- orthorhombic Mg3Na2Pb2 [Ibam], start: r²SCAN: G0W0's levels and their symmetry (from r2SCAN, with HSE06's spin-orbit coupling) energy margin of the topological classification (G0W0) 0.36 eV, signed inversion gap at the G0W0 level (negative when bands are inverted) -0.36 eV